Computed values

Calculations on I4/mmm SrGa4(103) on Pmc21 AlInN2(110) [wurtzite (10-10)] with r2SCAN+rVV10 yield a minimum distance across the interface d_min of 1.97 Å and an interface dipole potential step ΔV of 0.15 eV.
Calculations on Nb2Ru5Ge (Pbam) with r2SCAN yield an unscreened free-carrier plasma energy ħω_p of 3.43 eV, an unscreened plasma energy (minimum over polarisation directions) of 2.66 eV, an opaque-surface solar absorptance α_sol of 41 %, a visible light transmittance of a 10 nm film of 11 %, a width of the hyperbolic region of 0.00 eV and a mean imaginary dielectric constant ε₂ due to interband transitions at wavelengths of 800 to 2500 nm of 38.
Calculations on tetragonal Sc₅Mg₄Zr (P4/mmm) with r2SCAN yield a (ρλ)_max (worst transport axis) of 53.6 ×10⁻¹⁶ Ω m².
Calculations on SnGe6Si (I-4) (+3% biaxial strain in the (001) plane) with r2SCAN yield a unit-cell edge length a of 5.927 Å, a c lattice constant of 11.24 Å, a density of 4.899 g/cc, a mean NN distance of 2.492 Å, a shortest Ge–neighbor distance in the first coordination shell of 2.459 Å and a maximum first-shell bond length around germanium of 2.643 Å.